DFT results

compound; system; method; remark; result
Pm-3m NbIr3(110) on F-43m GaAs(110); -; r2SCAN+rVV10 with HSE06 band edges; this method failed a lab check: a barrier's change between two metals on one substrate; "ΦBn 0.73 eV; ΦBp 0.57 eV"
S_Si at the Y₃Si₅(0001)/Si(111) interface; 1.3 × 10¹⁴ atoms per square centimeter; DFT-HSE06; "a lone dopant may differ; an idealized interface; the same calculation in r2SCAN failed its lab check"; "electron barrier height 0.16 eV; φB,p 0.99 eV"